| Crystal | Space group | Functional | Result |
|---|---|---|---|
| BeHgS2 | I-42d | DFT (PBEsol) | elastic constant C13 61.20 GPa; elastic constant C33 96.16 GPa; elastic constant C44 43.24 GPa; Poisson's ratio (Hill average) 0.307; longitudinal speed of sound in a polycrystal 4.503 km/s; transverse speed of sound in a polycrystal 2.376 km/s |
| VPd2Cu | P4/mmm | DFT (PBEsol) | elastic constant C13 161.3 GPa; elastic constant C33 265.1 GPa; elastic constant C44 109.0 GPa; Drude plasma energy (mean over directions) 5.208 eV; Drude plasma energy (in the basal plane) 5.478 eV; Drude plasma energy (along c) 4.622 eV |
| AuSbSe2 | R-3m | DFT (PBEsol) | elastic constant C13 73.51 GPa; elastic constant C33 94.04 GPa; elastic constant C44 25.96 GPa; Poisson's ratio (Hill average) 0.389; longitudinal speed of sound in a polycrystal 3.542 km/s; transverse speed of sound in a polycrystal 1.512 km/s |
| CsMgAgTe2 | I-4m2 | DFT (PBEsol) | elastic constant C13 14.31 GPa; elastic constant C33 32.44 GPa; elastic constant C44 11.89 GPa; Poisson's ratio (Hill average) 0.272; longitudinal speed of sound in a polycrystal 2.734 km/s; transverse speed of sound in a polycrystal 1.530 km/s |
| LaH2Br | R-3m | rVV10 | elastic constant C13 11.91 GPa; elastic constant C33 43.78 GPa; elastic constant C44 10.89 GPa; Poisson's ratio (Hill average) 0.253 |
| BeCd3TeS3 | R3m | HSE12 | elastic constant C13 41.74 GPa; elastic constant C33 108.3 GPa; elastic constant C44 21.59 GPa; Poisson's ratio (Hill average) 0.327; longitudinal speed of sound in a polycrystal 4.345 km/s; transverse speed of sound in a polycrystal 2.205 km/s |
| Rb2LiTeH | P4/mmm | DFT (PBEsol) | elastic constant C13 14.22 GPa; elastic constant C33 29.75 GPa; elastic constant C44 18.57 GPa; Poisson's ratio (Hill average) 0.302; longitudinal speed of sound in a polycrystal 2.902 km/s; transverse speed of sound in a polycrystal 1.545 km/s |
| MgAc2O4 | I4/mmm | N12 | elastic constant C13 96.83 GPa; elastic constant C33 246.8 GPa; elastic constant C44 80.76 GPa; Poisson's ratio (Hill average) 0.261; longitudinal speed of sound in a polycrystal 5.264 km/s; transverse speed of sound in a polycrystal 2.995 km/s |